Calculated properties

formula & symmetry & system & observed & theory & result \\
\hline
InNaGeTe$_{4}$ & I$\bar{4}$ & element: In & - & PBEsol, harmonic & upper bound over lower bound of the lowest phononic bandgap from DFT-PBEsol (taken as 1 without a gap) 1.07; E$_{ZPE}$ from PBEsol phonons 20.4 meV/atom; vibrational entropy at 298 K (PBEsol) 330.4 J/(mol K); PBEsol harmonic phonon heat capacity C$_{V}$ at 298 K 169.4 J/(mol K); phonon band centre of the In sublattice (DFT-PBEsol) 106 cm^-1 \\
CaCo2Si2 & I4/mmm & - & - & PBEsol, harmonic & upper bound over lower bound of the lowest phononic bandgap from DFT-PBEsol (taken as 1 without a gap) 1.37; E$_{ZPE}$ from PBEsol phonons 49.5 meV/atom; vibrational entropy at 298 K (PBEsol) 112.5 J/(mol K) \\
Cu2N2IBr & Pmn21 & - & - & PBEsol, harmonic & upper bound over lower bound of the lowest phononic bandgap from DFT-PBEsol (taken as 1 without a gap) 1.14; E$_{ZPE}$ from PBEsol phonons 49.6 meV/atom; vibrational entropy at 298 K (PBEsol) 222.6 J/(mol K) \\
RhHfSb & P6$_{3}$mc & element: Sb & - & PBEsol, harmonic & upper bound over lower bound of the lowest phononic bandgap from DFT-PBEsol (taken as 1 without a gap) 1.08; E$_{ZPE}$ from PBEsol phonons 26.4 meV/atom; vibrational entropy at 298 K (PBEsol) 110.7 J/(mol K); phonon band centre of the Sb sublattice (DFT-PBEsol) 157 cm^-1; PBEsol average force constant of antimony 198 N/m \\
NaCl-type holmium mononitride (HoN) & - & - & - & PBEsol, harmonic & upper bound over lower bound of the lowest phononic bandgap from DFT-PBEsol (taken as 1 without a gap) 1; E$_{ZPE}$ from PBEsol phonons 51.0 meV/atom; vibrational entropy at 298 K (PBEsol) 49.0 J/(mol K) \\
KCsTe$_{3}$ & Cmc2$_{1}$ & - & - & PBEsol, harmonic & upper bound over lower bound of the lowest phononic bandgap from DFT-PBEsol (taken as 1 without a gap) 1; E$_{ZPE}$ from PBEsol phonons 13.7 meV/atom; vibrational entropy at 298 K (PBEsol) 268.0 J/(mol K); PBEsol harmonic phonon heat capacity C$_{V}$ at 298 K 123.0 J/(mol K) \\
RbBe3H7 & P1 & - & - & PBEsol, harmonic & upper bound over lower bound of the lowest phononic bandgap from DFT-PBEsol (taken as 1 without a gap) 1.04; E$_{ZPE}$ from PBEsol phonons 152.7 meV/atom; vibrational entropy at 298 K (PBEsol) 138 J/(mol K); PBEsol harmonic phonon heat capacity C$_{V}$ at 298 K 132 J/(mol K) \\
SnTl$_{2}$Te$_{5}$ & I4/mcm & element: Tl & - & PBEsol, harmonic & upper bound over lower bound of the lowest phononic bandgap from DFT-PBEsol (taken as 1 without a gap) 1.18; E$_{ZPE}$ from PBEsol phonons 13.8 meV/atom; vibrational entropy at 298 K (PBEsol) 448.0 J/(mol K); PBEsol harmonic phonon heat capacity C$_{V}$ at 298 K 196.8 J/(mol K); phonon band centre of the Tl sublattice (DFT-PBEsol) 36 cm^-1; Tl RMS thermal displacement per Cartesian direction at 298 K from PBEsol 0.224 Å \\
FeTiH$_{6}$ & F$\bar{4}$3m & - & - & PBEsol, harmonic & upper bound over lower bound of the lowest phononic bandgap from DFT-PBEsol (taken as 1 without a gap) 1.24; E$_{ZPE}$ from PBEsol phonons 164.1 meV/atom; vibrational entropy at 298 K (PBEsol) 72.0 J/(mol K); PBEsol harmonic phonon heat capacity C$_{V}$ at 298 K 87.2 J/(mol K) \\
Cd$_{3}$K$_{2}$RbSb$_{3}$ & P$\bar{6}$2m & element: K & - & PBEsol, harmonic & upper bound over lower bound of the lowest phononic bandgap from DFT-PBEsol (taken as 1 without a gap) 1; E$_{ZPE}$ from PBEsol phonons 16.3 meV/atom; vibrational entropy at 298 K (PBEsol) 452.7 J/(mol K); phonon band centre of the K sublattice (DFT-PBEsol) 81 cm^-1; PBEsol average force constant of potassium 16 N/m; K RMS thermal displacement per Cartesian direction at 0 K from PBEsol 0.0747 Å \\
HfGeSi & Cmcm & element: Ge & - & PBEsol, harmonic & upper bound over lower bound of the lowest phononic bandgap from DFT-PBEsol (taken as 1 without a gap) 1; E$_{ZPE}$ from PBEsol phonons 36.6 meV/atom; vibrational entropy at 298 K (PBEsol) 89.1 J/(mol K); PBEsol harmonic phonon heat capacity C$_{V}$ at 298 K 68.7 J/(mol K); phonon band centre of the Ge sublattice (DFT-PBEsol) 184 cm^-1; Ge RMS thermal displacement per Cartesian direction at 298 K from PBEsol 0.074 Å \\
Ba$_{2}$SbI & Fm$\bar{3}$m & - & - & PBEsol, harmonic & upper bound over lower bound of the lowest phononic bandgap from DFT-PBEsol (taken as 1 without a gap) 1; E$_{ZPE}$ from PBEsol phonons 12.9 meV/atom; vibrational entropy at 298 K (PBEsol) 215.6 J/(mol K); PBEsol harmonic phonon heat capacity C$_{V}$ at 298 K 98.8 J/(mol K) \\
LuRbF$_{4}$ & R$\bar{3}$m & - & - & PBEsol, harmonic & upper bound over lower bound of the lowest phononic bandgap from DFT-PBEsol (taken as 1 without a gap) 1; E$_{ZPE}$ from PBEsol phonons 39.2 meV/atom; vibrational entropy at 298 K (PBEsol) 187.8 J/(mol K) \\
BaSmCu$_2$O$_5$ & P4/mmm & - & - & PBEsol, harmonic & upper bound over lower bound of the lowest phononic bandgap from DFT-PBEsol (taken as 1 without a gap) 1; E$_{ZPE}$ from PBEsol phonons 49.8 meV/atom; vibrational entropy at 298 K (PBEsol) 218.7 J/(mol K) \\
InBaLiSb$_{2}$ & I$\bar{4}$m2 & element: Ba & - & PBEsol, harmonic & upper bound over lower bound of the lowest phononic bandgap from DFT-PBEsol (taken as 1 without a gap) 1.67; E$_{ZPE}$ from PBEsol phonons 23.1 meV/atom; vibrational entropy at 298 K (PBEsol) 219.5 J/(mol K); phonon band centre of the Ba sublattice (DFT-PBEsol) 62 cm^-1; PBEsol average force constant of barium 34 N/m; Ba RMS thermal displacement per Cartesian direction at 0 K from PBEsol 0.0474 Å \\
Ni$_{2}$LaH$_{5}$ & Cmm2 & element: H & - & PBEsol, harmonic & upper bound over lower bound of the lowest phononic bandgap from DFT-PBEsol (taken as 1 without a gap) 1.08; E$_{ZPE}$ from PBEsol phonons 141.1 meV/atom; vibrational entropy at 298 K (PBEsol) 123.2 J/(mol K); phonon band centre of the H sublattice (DFT-PBEsol) 1125 cm^-1; PBEsol average force constant of hydrogen 80 N/m; H RMS thermal displacement per Cartesian direction at 0 K from PBEsol 0.1305 Å \\
CuLa$_{2}$CsTeS$_{3}$ & Cmcm & element: Cu & - & PBEsol, harmonic & upper bound over lower bound of the lowest phononic bandgap from DFT-PBEsol (taken as 1 without a gap) 1.04; E$_{ZPE}$ from PBEsol phonons 26.2 meV/atom; vibrational entropy at 298 K (PBEsol) 317.6 J/(mol K); phonon band centre of the Cu sublattice (DFT-PBEsol) 100 cm^-1; PBEsol average force constant of copper 46 N/m; Cu RMS thermal displacement per Cartesian direction at 0 K from PBEsol 0.0565 Å \\
AgKF$_{2}$ & I4$_{1}$/amd & - & - & PBEsol, harmonic & upper bound over lower bound of the lowest phononic bandgap from DFT-PBEsol (taken as 1 without a gap) 1; E$_{ZPE}$ from PBEsol phonons 27.6 meV/atom; vibrational entropy at 298 K (PBEsol) 153.6 J/(mol K); PBEsol harmonic phonon heat capacity C$_{V}$ at 298 K 94.4 J/(mol K) \\
rock-salt sodium fluoride (NaF) & Fm$\bar{3}$m & - & standard entropy 51.2 J/(mol K) (cubic, 298 K), heat capacity 11 cal/(mol K) (298 K) & PBEsol, harmonic & upper bound over lower bound of the lowest phononic bandgap from DFT-PBEsol (taken as 1 without a gap) 1; E$_{ZPE}$ from PBEsol phonons 40.6 meV/atom; vibrational entropy at 298 K (PBEsol) 52.0 J/(mol K); PBEsol harmonic phonon heat capacity C$_{V}$ at 298 K 45.2 J/(mol K) \\
Au$_{2}$Ta & P6/mmm & element: Au & - & PBEsol, harmonic & upper bound over lower bound of the lowest phononic bandgap from DFT-PBEsol (taken as 1 without a gap) 1; E$_{ZPE}$ from PBEsol phonons 22.4 meV/atom; vibrational entropy at 298 K (PBEsol) 122.4 J/(mol K); phonon band centre of the Au sublattice (DFT-PBEsol) 123 cm^-1; PBEsol average force constant of gold 203 N/m; Au RMS thermal displacement per Cartesian direction at 0 K from PBEsol 0.0296 Å \\
Er2Si2O7 & C2/m & - & - & PBEsol, harmonic & upper bound over lower bound of the lowest phononic bandgap from DFT-PBEsol (taken as 1 without a gap) 1.04; E$_{ZPE}$ from PBEsol phonons 81.0 meV/atom; vibrational entropy at 298 K (PBEsol) 199 J/(mol K); PBEsol harmonic phonon heat capacity C$_{V}$ at 298 K 190 J/(mol K) \\
Pb$_{2}$RbCl$_{5}$ & I4/mcm & - & - & PBEsol, harmonic & upper bound over lower bound of the lowest phononic bandgap from DFT-PBEsol (taken as 1 without a gap) 1; E$_{ZPE}$ from PBEsol phonons 19.6 meV/atom; vibrational entropy at 298 K (PBEsol) 370.4 J/(mol K) \\
Hf2AuBe2 & P4/mbm & element: Au & - & PBEsol, harmonic & upper bound over lower bound of the lowest phononic bandgap from DFT-PBEsol (taken as 1 without a gap) 2.94; E$_{ZPE}$ from PBEsol phonons 49.0 meV/atom; vibrational entropy at 298 K (PBEsol) 143.0 J/(mol K); phonon band centre of the Au sublattice (DFT-PBEsol) 101 cm^-1; PBEsol average force constant of gold 131 N/m; Au RMS thermal displacement per Cartesian direction at 0 K from PBEsol 0.0304 Å \\
rhombohedral perovskite NiPrO$_{3}$ & - & - & - & PBEsol, harmonic & upper bound over lower bound of the lowest phononic bandgap from DFT-PBEsol (taken as 1 without a gap) 1; E$_{ZPE}$ from PBEsol phonons 57.0 meV/atom; vibrational entropy at 298 K (PBEsol) 109.0 J/(mol K) \\